Calculated properties

Compound & Symmetry & Functional & Saturation magnetization [T] & Fermi-level spin polarization [%] \\
\hline
CoNi2ZnN & P4/mmm & DFT-r2SCAN & 0.40 & -6 \\